[rigid-ion Morse (force field)] Zn2SiO4-II: cell volume V (28 atoms) = 317.2 Å³
[r²SCAN] Ca3Au2Zn in P4/mmm: conventional cell volume = 142.4 Å³, number of atoms in the cell = 6
[PET-OMAD-S (machine-learned potential)] InGa2P2As in Imm2: cell volume (Z = 2) = 271.7 Å³
[r2SCANh] wurtz-kesterite Ag2ZnSiS4: conventional cell volume = 333.8 Å³, number of atoms in the cell = 16
[PBEsol] YSc4InN6 in Cm: volume of the unit cell = 287.3 Å³, number of atoms in the cell = 24
[r2SCAN+U] RbFe3O5 in Fm-3: cell volume V (Z = 16) = 2383 Å³, volume per atom = 16.55 Å³
[WC] Zn5Ga in P-6m2: unit-cell volume = 85.56 Å³, number of atoms in the cell = 6
[rev-vdW-DF2] MgSnO2 in Pm: unit cell volume = 127.2 Å³, number of formula units Z = 2, volume per atom = 15.90 Å³
[PET-OMat-S (machine-learned potential)] Pt2Al in Pnma: volume of the conventional unit cell = 179.1 Å³, number of atoms in the cell = 12, volume per atom = 14.92 Å³
[r²SCAN] HfNb11 in Immm: conventional cell volume = 438.9 Å³, number of atoms in the cell = 24, volume per atom = 18.29 Å³
[WC] In2Al3As4Sb in Imm2: unit cell volume = 521.7 Å³, number of formula units Z = 2
[PBE] GaAlNAs in R3m: unit-cell volume (hexagonal axes, Z = 3) = 198.6 Å³
[SevenNet-0 (machine-learned potential)] Ga5P4As in I-4m2: unit-cell volume = 426.7 Å³, number of formula units Z = 2, volume per atom = 21.34 Å³
[r2SCAN+U] CsCrF6 in R3m: volume of the unit cell (hexagonal axes, Z = 3) = 541.7 Å³
[PBEsol] PbHg3SeTe3 in P4/mmm: unit cell volume (8 atoms) = 220.7 Å³
[GAM] TiMg in P4/nmm: unit cell volume = 77.26 Å³, number of formula units Z = 2, volume per atom = 19.31 Å³
[r²SCAN] InCu3O2 in R-3m: unit-cell volume (hexagonal axes, 18 atoms) = 283.3 Å³, volume per atom = 15.74 Å³
[PBEsol] TaB in Pnma: unit cell volume = 88.92 Å³, number of atoms in the cell = 8, volume per atom = 11.11 Å³
[WC] Cu3Al in I4/mmm: unit-cell volume (8 atoms) = 95.40 Å³
[PBE] PbSrGe2O6 in P4/mmm: conventional cell volume (Z = 1) = 116.4 Å³
[PBE] LuThPd2 in Amm2: cell volume (Z = 2) = 184.7 Å³
[PET-OMat-S (machine-learned potential)] wurtzite ZnS in P6_3mc: unit-cell volume (Z = 2) = 80.91 Å³, volume per atom = 20.23 Å³
[BEEF-vdW] In2Ga4N4SbAs in C2: cell volume (Z = 2) = 469.6 Å³
[r²SCAN] RhNi3Pd2 in P4/mmm: unit-cell volume = 76.71 Å³, number of formula units Z = 1